Computed values

Q: What does r2SCAN+rVV10 give for Zn3AlAs3 [Cm] (no spin)?
A: The average volume per atom is 20.7 A^3/atom.

Task: estimate the PBEsol result for Sn substituting for In in Sm3InN [Pm-3m] (1 in 8).
Answer: ΔE_sub -1.06 eV

Q: What does r²SCAN give for MgSc2S4 [Fd-3m] (at 300 K)?
A: The phonon thermal conductivity (κ_ph) is 10 W/(m·K), the monoisotopic lattice thermal conductivity is 10 W/(m·K), the phonon thermal conductivity κ_ph in grains of size 100 nm is 5.2 W/(m·K), the lattice contribution to the thermal diffusivity is 6.1 mm²/s, the C_V is 1.71 MJ/(m³ K) and the heat-capacity-weighted anharmonic linewidth-to-frequency ratio in percent is 1.1.

Task: estimate the r²SCAN result for Sr3PdGe3 [C2/m].
Answer: main component V_zz of the EFG tensor at Pd 15.1 ×10²¹ V/m², EFG asymmetry parameter η at the Pd site 0.29, abs(C_Q) for Pd 240 MHz and highest pure quadrupole resonance frequency of palladium 71.0 MHz

Task: estimate the r2SCAN shifted to the HSE06 gap with spin–orbit coupling result for Ba2BiInTe5 [Cmc21].
Answer: computed blueshift of the absorption onset from the bandgap 0.11 eV, photon energy hν at the 10 per micron onset of direct absorption 1.73 eV, direct absorption coefficient at 589 nm 20 per μm and η_max of an ideal 0.5 μm thick solar cell (direct transitions only) 29.8 %

Task: estimate the r2SCAN+rVV10 result for In2Bi [Fmmm].
Answer: main component V_zz of the EFG tensor at In 1.46 ×10²¹ V/m², EFG asymmetry parameter η at the In site 0.59, abs(C_Q) for In 27.2 MHz, highest pure quadrupole resonance frequency of indium 4.41 MHz, main component V_zz of the EFG tensor at Bi -24.8 ×10²¹ V/m² and EFG asymmetry parameter η at the Bi site 0.25

Q: What does r²SCAN give for rhombohedral Zn2PdSr [R-3m, #166]?
A: The main component V_zz of the EFG tensor at Sr is -3.91 ×10²¹ V/m², the EFG asymmetry parameter η at the Sr site is 0.00, the abs(C_Q) for Sr is 28.8 MHz, the highest pure quadrupole resonance frequency of strontium is 4.80 MHz, the main component V_zz of the EFG tensor at Pd is 5.51 ×10²¹ V/m² and the EFG asymmetry parameter η at the Pd site is 0.00.

Task: estimate the r²SCAN result for Mg2Ir5SnB2 [P4/mbm].
Answer: DOS at E_F 0.13 per eV per atom

Q: What does HSE06 with spin–orbit coupling give for n-type conduction in trigonal Lu2O2S [P-3m1, #164]?
A: The thermoelectric power (TEP) at 300 K with doping of 1e+18 per cubic centimetre is -420 μV K⁻¹, the thermoelectric power (TEP) at 300 K with doping of 1e+19 per cubic centimetre is -235 μV K⁻¹, the thermoelectric power (TEP) at 300 K with doping of 1e+20 per cubic centimetre is -118 μV K⁻¹ and the thermoelectric power (TEP) at 300 K with doping of 1e+21 per cubic centimetre is -38 μV K⁻¹.

Task: estimate the r²SCAN result for the (001) surface plane of monoclinic GaNi3Mn [C2/c, #15].
Answer: workfunction 4.77 eV

Q: What does r2SCAN+U give for monoclinic FeBa2O4 [P21/c, #14]?
A: The Curie–Weiss temperature is -12 K.

Task: estimate the r2SCAN with HSE06 band edges result for Er at the Ca position (Er_Ca) in orthorhombic perovskite TiCaO3 (under the most favorable growth conditions for the defect) (remark: further charges may be stable; By its imaginary polar vibration the perfect crystal would distort at 0 K, and these numbers are for the undistorted form).
Answer: formation energy at the VBM for charge state +1 -3.83 eV and formation energy at the VBM for charge state 0 0.09 eV